r2SCAN predicts that Au3PdF9 (space group Cc) has a D(EF) with spin-orbit interaction of 0.10 per eV per atom.